DFT results

Task: estimate the DFT (r2SCAN) result for a (010)-oriented surface of Na2O5Ti2 (space group Ima2).
Answer: γ_surf 1.05 J/m2

Task: estimate the DFT (r2SCAN) result for a (10-14)-oriented surface of ErLiS2 (space group R-3m).
Answer: γ_surf 0.54 J/m2

Task: estimate the DFT (r2SCAN) result for a (111)-oriented surface of ordered FeGa0.2Al0.8 (space group P4/mmm).
Answer: γ_surf 1.90 J/m2

Q: What does DFT (r2SCAN) give for a (1-11)-oriented surface of CuLa8Li3Nb4O24 (space group P-1)?
A: The γ_surf is 0.92 J/m2.

Q: What does DFT (r2SCAN) give for a (100)-oriented surface of BiMn15Ni16 (space group Fm-3m)?
A: The γ_surf is 1.85 J/m2.

Task: estimate the DFT (r2SCAN) result for a (100)-oriented surface of Be2GeN4Si (space group Pc).
Answer: γ_surf 2.32 J/m2

Task: estimate the DFT (r2SCAN) result for a (100)-oriented surface of Bi2O21S6 (space group P-1) (terminated by 2 O (out of SO2), with O (out of SO), O, S (out of SO), S (out of SO2) and 2 O beneath).
Answer: γ_surf 0.25 J/m2

Task: estimate the r2SCAN+D3(BJ) result for a (010)-oriented surface of ordered Ga0.8Al0.2As (space group Cm) (8.1 Å film) (remark: doubtful: it includes the strain energy of another functional's geometry).
Answer: γ_surf 0.88 J/m2